Simulation summary

* rhombohedral TlCd(NO2)3 (R3, rhombohedral), cadmium self-interstitial (Cd_i), host decomposition products as atomic reservoirs: r²SCAN with HSE06 band edges (remark: further charges may be stable) formation energy with the Fermi level at midgap 3.42 eV
* cubic antiperovskite Ca3GeO (Pm-3m, cubic), [001] axis strained uniaxially by +1.5%: r2SCAN frequency of the lowest Γ-point optical mode (negative values denote imaginary frequencies) 88.05 cm⁻¹
* Ag3Pd3GaO8 (C2/m): r2SCAN principal component of the electric field gradient at the gallium site 6.51 ×10²¹ V/m², EFG asymmetry parameter η at the Ga site 0.88, magnitude of C_Q(Ga) 26.9 MHz, position of the highest-frequency peak in the gallium NQR spectrum 15.1 MHz
* rhombohedral K3B6O10Br (R3m, rhombohedral): diffusion Monte Carlo on cohesion (with LDA's fixed nodes) DMC atomization energy per atom 5.98 eV atom⁻¹
* Mn3Co8Si5 (Pm-3m): r2SCAN E_form of the lowest-energy stoichiometric antisite pair -0.03 eV
* tetragonal Sr4SnS5 (I4/mmm, tetragonal): PET-OMAD-S (machine-learned potential) G_Hill 31.04 GPa, polycrystalline Young's modulus (Hill) 78.03 GPa, stiffness matrix element C11 93.58 GPa, stiffness matrix element C12 48.50 GPa, stiffness matrix element C13 18.70 GPa, stiffness matrix element C33 122.7 GPa
* tetragonal SrGaAlTe4 (P4/nbm, tetragonal): r²SCAN+rVV10 and r²SCAN frequency of the most intense IR-active phonon 287 cm⁻¹, I_IR of the strongest band 467 km/mol, infrared intensity sum 1733 km/mol, wavenumber of the highest-lying longitudinal polar phonon 352 cm⁻¹
* rhombohedral PbNiF6(0001) surface (R-3, rhombohedral), top layer a half-occupied layer of Ni, then 3 F: r²SCAN+U magnetic moment within the atomic spheres of the uppermost Ni atoms 1.74 μ_B
* monoclinic Sc2GeTe4(100) surface (C2/m, monoclinic): r²SCAN+rVV10 surface formation energy 0.29 J m-2
* monoclinic Ba2LaMoO6 (C2/m, monoclinic): r²SCAN+U modulus of rigidity 42.7 GPa, modulus of elasticity in tension 115 GPa, Poisson's coefficient ν 0.35, calculated density 6.29 g/cm3, B 128 GPa, A^U 0.97
* hexagonal NiRu7 (P-6m2, hexagonal), -1% isotropic strain within the (10-10) plane: PET-OMAD-S (machine-learned potential) strain energy 5.102 meV/atom, direction-averaged in-plane stress σ_ip (positive for tension) -6.375 GPa
* MgHgSeS (R3m): r²SCAN+SOC (remark: The undoped crystal's own electrons and holes change the coefficient by 10 μV/K or more up to 10¹⁸ per cm³ at 900 K, and the second set's often at heavier doping and lower temperature too. Those values hang on the gap, and on giving electrons and holes the same relaxation time. r2SCAN usually makes a gap too narrow. HSE06 gives these bands a gap of 1.12 eV) conductivity-to-relaxation-time ratio (undoped, a direction, 600 K) 0.0049 ×10¹⁸ per Ω m s, conductivity-to-relaxation-time ratio (undoped, a direction, 900 K) 0.088 ×10¹⁸ per Ω m s, conductivity-to-relaxation-time ratio (undoped, c direction, 600 K) 0.0026 ×10¹⁸ per Ω m s, conductivity-to-relaxation-time ratio (undoped, c direction, 900 K) 0.049 ×10¹⁸ per Ω m s